Simulation summary

Hf2ZnN in R-3m, #166 / PET-OMat-S (machine-learned potential) / unit-cell volume (hexagonal axes, 12 atoms) 187.6 Å³ / volume per atom 15.64 Å³
LiNiSn in R-3m, #166 / GGA-PBEsol / volume of the conventional unit cell (hexagonal axes) 303.1 Å³ / number of formula units Z 6 / volume per atom 16.84 Å³
V3B4 in Immm, #71 / HSE / conventional cell volume (14 atoms) 116.1 Å³ / volume per atom 8.290 Å³
Cu3Al3SiSe8 in P-4, #81 / PET-OMAD-S (machine-learned potential) / unit cell volume 327.7 Å³ / number of formula units Z 1
Zr3RhNi2 in P4/mmm, #123 / SevenNet-l3i5 (machine-learned potential) / unit-cell volume (Z = 1) 103.1 Å³
YCuMoWO8 in P1 / BEEF-vdW / unit cell volume (Z = 1) 161.2 Å³
Ag2CdGeTe4 in I-42m, #121 / r²SCAN / unit-cell volume 516.2 Å³ / number of formula units Z 2 / volume per atom 32.26 Å³
ordered W0.5Mo0.5S1.5Se0.5 in Pm, #6 / PET-OMat-S+D3(BJ) (machine-learned potential) / unit-cell volume (12 atoms) 217.8 Å³
ordered Ag2GeTe2.5S0.5 in Cm, #8 / HSE / cell volume V 717.2 Å³ / number of atoms in the cell 24
Pd2PtB2 in C2 / HSE / unit cell volume 240.2 Å³ / number of atoms in the cell 20 / volume per atom 12.01 Å³
Sc2NiP2 in P63/mmc, #194 / r²SCAN / unit-cell volume 163.1 Å³ / number of formula units Z 2
LaLiO2 in P63/mmc, #194 / WC / unit cell volume (Z = 2) 142.0 Å³